First-principles data

compound; space group; functional; result
CaRh4Sb12; Im-3; r²SCAN; "formation energy relative to the convex hull 53 meV/atom; cohesive energy per atom 3.68 eV/atom; electronic density of states at the Fermi level N(EF) 0.34 per eV per atom; γ_band 13.8 mJ/(mol K²); ρ 7.69 g cm⁻³; heat of formation with spin-orbit effects included -0.473 eV/atom"
Co2Ir3; R-3m; r²SCAN; "formation energy relative to the convex hull 39 meV/atom; cohesive energy per atom 6.13 eV/atom; electronic density of states at the Fermi level N(EF) 0.99 per eV per atom; γ_band 11.70 mJ/(mol K²); ρ 17.63 g cm⁻³; heat of formation with spin-orbit effects included 0.032 eV/atom"
Sc₂NiAu₃; P4mm; r²SCAN; "formation energy relative to the convex hull 75 meV/atom; cohesive energy per atom 4.53 eV/atom; electronic density of states at the Fermi level N(EF) 0.48 per eV per atom; γ_band 6.78 mJ/(mol K²); ρ 11.86 g cm⁻³; heat of formation with spin-orbit effects included -0.720 eV/atom"
Zr3PdGa3; C2/m; r²SCAN; "formation energy relative to the convex hull 33 meV/atom; cohesive energy per atom 4.97 eV/atom; electronic density of states at the Fermi level N(EF) 0.56 per eV per atom; γ_band 9.17 mJ/(mol K²); ρ 7.54 g cm⁻³"
Sc₄ZrCu; P4/mmm; r²SCAN; "formation energy relative to the convex hull 64 meV/atom; cohesive energy per atom 4.33 eV/atom; electronic density of states at the Fermi level N(EF) 1.21 per eV per atom; γ_band 17.16 mJ/(mol K²); ρ 4.18 g cm⁻³"
Fe₂Co₃Ir₂; C2/m; r²SCAN; "formation energy relative to the convex hull 127 meV/atom; cohesive energy per atom 5.40 eV/atom; electronic density of states at the Fermi level N(EF) 0.80 per eV per atom; γ_band 13.16 mJ/(mol K²); ρ 12.95 g cm⁻³; heat of formation with spin-orbit effects included -0.008 eV/atom"
Tl₃Sc₂PaTe₆; C2/m; r2SCAN+rVV10; "formation energy relative to the convex hull 34 meV/atom; cohesive energy per atom 4.06 eV/atom; electronic density of states at the Fermi level N(EF) 0.32 per eV per atom; γ_band 9.1 mJ/(mol K²); ρ 7.24 g cm⁻³; heat of formation with spin-orbit effects included -0.909 eV/atom"
HfTi2Ni3PdAs4; Pm; r²SCAN; "formation energy relative to the convex hull 24 meV/atom; cohesive energy per atom 4.88 eV/atom; electronic density of states at the Fermi level N(EF) 0.15 per eV per atom; γ_band 3.8 mJ/(mol K²); ρ 8.33 g cm⁻³; heat of formation with spin-orbit effects included -0.761 eV/atom"
RuIrZnSn; F4̄3m; r²SCAN; "formation energy relative to the convex hull 38 meV/atom; cohesive energy per atom 4.73 eV/atom; electronic density of states at the Fermi level N(EF) 0.26 per eV per atom; γ_band 2.40 mJ/(mol K²); ρ 13.21 g cm⁻³; heat of formation with spin-orbit effects included -0.172 eV/atom"
Rh3Pt4Zn2; C2/m; r²SCAN; "formation energy relative to the convex hull 50 meV/atom; cohesive energy per atom 4.92 eV/atom; electronic density of states at the Fermi level N(EF) 0.99 per eV per atom; γ_band 21.06 mJ/(mol K²); ρ 15.69 g cm⁻³; heat of formation with spin-orbit effects included -0.249 eV/atom"
Y4Pd3Al; Pmm2; r²SCAN; "formation energy relative to the convex hull 25 meV/atom; cohesive energy per atom 4.84 eV/atom; electronic density of states at the Fermi level N(EF) 0.64 per eV per atom; γ_band 12.16 mJ/(mol K²); ρ 6.33 g cm⁻³"
La₅Se₅S; C2/m; r2SCAN+rVV10; "formation energy relative to the convex hull 45 meV/atom; cohesive energy per atom 5.73 eV/atom; electronic density of states at the Fermi level N(EF) 0.38 per eV per atom; γ_band 9.8 mJ/(mol K²); ρ 5.68 g cm⁻³"
MnFeAlB₂; Amm2; r²SCAN; "formation energy relative to the convex hull 3 meV/atom; cohesive energy per atom 5.13 eV/atom; electronic density of states at the Fermi level N(EF) 0.24 per eV per atom; γ_band 2.85 mJ/(mol K²); ρ 5.76 g cm⁻³"
IrGa2Al; Cmcm; r²SCAN; "formation energy relative to the convex hull 72 meV/atom; cohesive energy per atom 4.57 eV/atom; electronic density of states at the Fermi level N(EF) 0.32 per eV per atom; γ_band 3.04 mJ/(mol K²); ρ 9.35 g cm⁻³; heat of formation with spin-orbit effects included -0.461 eV/atom"
Y₅Rh₄Ir; P4/mmm; r²SCAN; "formation energy relative to the convex hull 7 meV/atom; cohesive energy per atom 5.82 eV/atom; electronic density of states at the Fermi level N(EF) 0.40 per eV per atom; γ_band 9.4 mJ/(mol K²); ρ 8.73 g cm⁻³; heat of formation with spin-orbit effects included -0.867 eV/atom"
Ti₂VCo; P4/mmm; r²SCAN; "formation energy relative to the convex hull 6 meV/atom; cohesive energy per atom 4.90 eV/atom; electronic density of states at the Fermi level N(EF) 0.85 per eV per atom; γ_band 8.04 mJ/(mol K²); ρ 5.88 g cm⁻³"
Y₄GeTe₃; I4/mmm; r2SCAN+rVV10; "formation energy relative to the convex hull 35 meV/atom; cohesive energy per atom 5.13 eV/atom; electronic density of states at the Fermi level N(EF) 0.37 per eV per atom; γ_band 7.04 mJ/(mol K²); ρ 5.98 g cm⁻³; heat of formation with spin-orbit effects included -1.502 eV/atom"
Sc₅ZrNi₆; Cmmm; r²SCAN; "formation energy relative to the convex hull 16 meV/atom; cohesive energy per atom 4.93 eV/atom; electronic density of states at the Fermi level N(EF) 0.68 per eV per atom; γ_band 19.3 mJ/(mol K²); ρ 5.87 g cm⁻³"
Ti₂Fe₂IrPdAl₂; P4̄m2; r²SCAN; "formation energy relative to the convex hull 46 meV/atom; cohesive energy per atom 5.29 eV/atom; electronic density of states at the Fermi level N(EF) 0.34 per eV per atom; γ_band 6.40 mJ/(mol K²); ρ 8.61 g cm⁻³; heat of formation with spin-orbit effects included -0.647 eV/atom"
Y₄PdSn₈; Pmm2; r²SCAN; "formation energy relative to the convex hull 26 meV/atom; cohesive energy per atom 4.24 eV/atom; electronic density of states at the Fermi level N(EF) 0.33 per eV per atom; γ_band 10.1 mJ/(mol K²); ρ 7.04 g cm⁻³; heat of formation with spin-orbit effects included -0.648 eV/atom"
Sr2In5Sn4; C2/m; r²SCAN; "formation energy relative to the convex hull 77 meV/atom; cohesive energy per atom 2.88 eV/atom; electronic density of states at the Fermi level N(EF) 0.37 per eV per atom; γ_band 9.7 mJ/(mol K²); ρ 6.27 g cm⁻³; heat of formation with spin-orbit effects included -0.282 eV/atom"
AcInBi₂; P4/mmm; r2SCAN+rVV10; "formation energy relative to the convex hull 51 meV/atom; cohesive energy per atom 3.51 eV/atom; electronic density of states at the Fermi level N(EF) 0.50 per eV per atom; γ_band 4.76 mJ/(mol K²); ρ 10.01 g cm⁻³; heat of formation with spin-orbit effects included -0.632 eV/atom"
CoPtCu; P4/nmm; r²SCAN; "formation energy relative to the convex hull 60 meV/atom; cohesive energy per atom 4.86 eV/atom; electronic density of states at the Fermi level N(EF) 0.54 per eV per atom; γ_band 3.78 mJ/(mol K²); ρ 13.89 g cm⁻³; heat of formation with spin-orbit effects included -0.079 eV/atom"
Sr₆Ga₂N; Fm3̄m; r²SCAN; "formation energy relative to the convex hull 58 meV/atom; cohesive energy per atom 2.76 eV/atom; electronic density of states at the Fermi level N(EF) 0.56 per eV per atom; γ_band 11.79 mJ/(mol K²); ρ 3.83 g cm⁻³"